Computed values

compound; space group; functional; remark; formation energy [eV/atom]
YIrP (yttrium iridium phosphide); P-6m2; DFT-PBE; -; -1.16
cobalt phosphorus trisulfide; C2/m; DFT (r2SCAN); -; -0.37
intermetallic NiCuSn; I4mm; BLYP; -; 0.10
Ga5AlN6 (gallium aluminum nitride); P31m; PBEsol+D3(BJ); doubtful: it includes the strain energy of another functional's geometry; -0.74
Mn3FeC3 (manganese iron carbide); Cmcm; DFT-PBE; -; 0.39
NaMgAlP2 (sodium magnesium aluminum phosphide); P3m1; hybrid DFT (HSE06); -; -0.69
Ti3NbC4 (titanium niobium carbide); Pm-3m; DFT-PBEsol; -; -0.88
C1 N2 Nb2 Ta1; P3m1; DFT-PBEsol; -; -1.00
Ba1 Fe1 O6 Ra1 Te1; C2/m; r2SCAN+U; -; -2.22
ScNi2Si (scandium nickel silicide); Cmcm; DFT (r2SCAN); -; -0.73
ReSn2P2 (rhenium tin phosphide); P-6m2; DFT-PBEsol; -; -0.20
intermetallic TaCo2Ag; P4/mmm; DFT-PBE; -; 0.14
Sc2TcPt; Fm-3m; DFT-PBEsol; -; -0.73
Rb2In4O7 (rubidium indium oxide); P-31m; DFT (r2SCAN); -; -1.77
Gd5Pt2Sb (gadolinium platinum antimonide); I4/mcm; DFT (r2SCAN); -; -1.04
Cu3Au-type Nb3Si; -; DFT (r2SCAN); -; -0.28